Calculated properties

At the r2SCAN meta-GGA level, tetragonal Sc₂Ni₂Rh₄C in I4/mmm, No. 139 shows an average Sc Bader charge of 1.61 e, an average Ni Bader charge of -0.08 e, an average Rh Bader charge of -0.57 e and an average C Bader charge of -0.77 e.
At the r²SCAN+rVV10 level, monoclinic P₂N₆H₁₀S in P2₁/c, No. 14 shows an average P Bader charge of 3.45 e, an average N Bader charge of -1.72 e, an average H Bader charge of 0.45 e and an average S Bader charge of -1.06 e.
At the r2SCAN meta-GGA level, orthorhombic CoNi₁₄Pd in Amm2, No. 38 shows an average Co Bader charge of 0.26 e, an average Ni Bader charge of 0.01 e and an average Pd Bader charge of -0.43 e.
At the r²SCAN+rVV10 level, Ca3As2 in P-3m1 shows an average Ca Bader charge of 1.40 e and an average As Bader charge of -2.10 e.
At the r2SCAN meta-GGA level, tetragonal Sc₂Ni₉Cu in P4/mmm, No. 123 shows an average Sc Bader charge of 1.50 e, an average Ni Bader charge of -0.34 e and an average Cu Bader charge of 0.02 e.
At the r2SCAN meta-GGA level, orthorhombic SrCa(CO₃)₂ in Pmc2₁, No. 26 shows an average Sr Bader charge of 1.69 e, an average Ca Bader charge of 1.67 e, an average C Bader charge of 2.35 e and an average O Bader charge of -1.34 e.
According to r²SCAN+U, SrFeTi(PO4)3 in R3c has an average Sr Bader charge of 1.73 e, an average Fe Bader charge of 2.09 e, an average Ti Bader charge of 2.51 e, an average P Bader charge of 3.90 e and an average O Bader charge of -1.50 e.
According to r²SCAN+rVV10, triclinic C₇H₅NO₅Sr in P1̄, No. 2 has an average Sr Bader charge of 1.71 e, an average C Bader charge of 0.65 e, an average O Bader charge of -1.29 e, an average N Bader charge of -1.33 e and an average H Bader charge of 0.31 e.
According to r2SCAN meta-GGA, hexagonal PdAu₁₅ in P6̄m2, No. 187 has an average Pd Bader charge of 0.07 e and an average Au Bader charge of 0.00 e.
According to r2SCAN meta-GGA, orthorhombic Ni₆CuGa₅ in Cmmm, No. 65 has an average Ni Bader charge of -0.30 e, an average Cu Bader charge of 0.02 e and an average Ga Bader charge of 0.35 e.
According to r2SCAN meta-GGA, BaTa6O16 in Amm2 has an average Ba Bader charge of 1.63 e, an average Ta Bader charge of 3.07 e and an average O Bader charge of -1.25 e.
At the r²SCAN+U level, trigonal FeBPO₄(OH)₂ in P3₂21, No. 154 shows an average Fe Bader charge of 1.56 e, an average H Bader charge of 0.62 e, an average B Bader charge of 2.46 e, an average P Bader charge of 3.89 e and an average O Bader charge of -1.53 e.
According to r2SCAN meta-GGA, monoclinic Sr₃PtCu in P2₁/m, No. 11 has an average Sr Bader charge of 1.14 e, an average Pt Bader charge of -2.08 e and an average Cu Bader charge of -1.34 e.
According to r2SCAN meta-GGA, Gd2Co3Zn14 in R-3m has an average Gd Bader charge of 1.50 e, an average Co Bader charge of -0.30 e and an average Zn Bader charge of -0.15 e.
At the r2SCAN meta-GGA level, tetragonal CaTi₄O₉ in P4/n, No. 85 shows an average Ca Bader charge of 1.64 e, an average Ti Bader charge of 2.25 e and an average O Bader charge of -1.18 e.
At the r2SCAN meta-GGA level, orthorhombic Sr₂CaMoO₆ in Pmmn, No. 59 shows an average Sr Bader charge of 1.65 e, an average Ca Bader charge of 1.56 e, an average Mo Bader charge of 2.90 e and an average O Bader charge of -1.29 e.
According to r2SCAN meta-GGA, orthorhombic Pd₁₄CuAg in Amm2, No. 38 has an average Pd Bader charge of -0.03 e, an average Cu Bader charge of 0.29 e and an average Ag Bader charge of 0.13 e.
At the r2SCAN meta-GGA level, hexagonal Hf₆MnGa₂ in P6̄2m, No. 189 shows an average Hf Bader charge of 0.88 e, an average Mn Bader charge of -1.97 e and an average Ga Bader charge of -1.66 e.
At the r2SCAN meta-GGA level, tetragonal Ti₂Ni₂RhIrGa₂ in P4̄m2, No. 115 shows an average Ti Bader charge of 1.48 e, an average Ni Bader charge of -0.34 e, an average Rh Bader charge of -1.26 e, an average Ir Bader charge of -1.64 e and an average Ga Bader charge of 0.31 e.
At the r2SCAN meta-GGA level, orthorhombic MgAu₆Zn₅ in Cmmm, No. 65 shows an average Mg Bader charge of 1.64 e, an average Au Bader charge of -0.77 e and an average Zn Bader charge of 0.60 e.
According to r2SCAN meta-GGA, tetragonal Ag₄ZnGa₄ in I4/mmm, No. 139 has an average Ag Bader charge of -0.15 e, an average Zn Bader charge of 0.27 e and an average Ga Bader charge of 0.08 e.
At the r²SCAN+rVV10 level, Rb5As2Br2 in Cmce shows an average Rb Bader charge of 0.77 e, an average As Bader charge of -1.08 e and an average Br Bader charge of -0.85 e.
At the r2SCAN meta-GGA level, YMgInGe2 in P3m1 shows an average Y Bader charge of 1.72 e, an average Mg Bader charge of 1.57 e, an average In Bader charge of 0.20 e and an average Ge Bader charge of -1.74 e.
At the r2SCAN meta-GGA level, trigonal BaBiNbO₆ in P3̄1c, No. 163 shows an average Ba Bader charge of 1.71 e, an average Bi Bader charge of 2.61 e, an average Nb Bader charge of 2.86 e and an average O Bader charge of -1.20 e.